Simulation summary

Cu$_{6}$CrO$_{8}$ (Fm-3m, cubic) | r2SCAN | average volume per atom 12.2 Å³/atom